Simulation summary

Ni4Rb11Te3O19 (P1)
functional: r2SCAN+U
density: 5.06 g/cm³
energy above competing phases: 86 meV/atom
states at Fermi level: 0.29 per eV per atom

AlI3 (P21/c)
functional: r2SCAN+rVV10
density: 4.13 g/cm³
cohesive energy: 2.75 eV/atom
expt.: density = 3.98 g/cm³ (288 to 298 K), cohesive energy = 2.46 eV per atom (heats of formation)

spinel CdY2Se4 (Fd-3m)
functional: r²SCAN
density: 4.98 g/cm³
energy above competing phases: 4 meV/atom
cohesive energy: 4.56 eV/atom

Bi2Pt2Cs (I4/mmm)
functional: r2SCAN+rVV10
density: 10.31 g/cm³
energy above competing phases: 88 meV/atom
cohesive energy: 3.90 eV/atom
states at Fermi level: 0.49 per eV per atom

Cs2PdCl2F3 (P4/mmm)
functional: r²SCAN
density: 3.85 g/cm³
energy above competing phases: 24 meV/atom
cohesive energy: 3.36 eV/atom

PtIrLaSi2 (P4/nmm)
functional: r²SCAN
density: 10.83 g/cm³
cohesive energy: 6.40 eV/atom
states at Fermi level: 0.308 per eV per atom

BiMg2K2Sb (P4mm)
functional: rev-vdW-DF2
density: 3.91 g/cm³
energy above competing phases: 2 meV/atom

LaLiI2 (P3m1)
functional: r2SCAN+rVV10
density: 5.23 g/cm³
cohesive energy: 3.41 eV/atom

Ta2O4TeI (Pm)
functional: r²SCAN
density: 7.11 g/cm³
energy above competing phases: 32 meV/atom
cohesive energy: 6.08 eV/atom

zinc-blende ZnSe (F-43m)
functional: r2SCAN+rVV10
density: 5.33 g/cm³
energy above competing phases: -494 meV/atom
cohesive energy: 3.01 eV/atom
expt.: density = 5.27 g/cm³ (zincblende), cohesive energy = 125 kcal/mol

HoSbTe (Cmcm)
functional: GGA-PBE
density: 6.81 g/cm³
energy above competing phases: 107 meV/atom
states at Fermi level: 0.10 per eV per atom

InCsBr3 (I4/m)
functional: r2SCAN+rVV10
density: 4.38 g/cm³
energy above competing phases: 16 meV/atom
cohesive energy: 2.99 eV/atom

UBa2TlO6 (Fm-3m), ISPIN = 1
functional: r2SCAN+U
density: 7.78 g/cm³
states at Fermi level: 0.884 per eV per atom

Ga3SrSi (I4mm)
functional: GGA-PBE
density: 5.05 g/cm³
energy above competing phases: 37 meV/atom
cohesive energy: 3.14 eV/atom
states at Fermi level: 0.24 per eV per atom

Cs2SrV2O7 (R-3m)
functional: r²SCAN
density: 3.61 g/cm³
energy above competing phases: 20 meV/atom
cohesive energy: 5.42 eV/atom

AlFeLi2O4 (C2221)
functional: r2SCAN+U
density: 3.03 g/cm³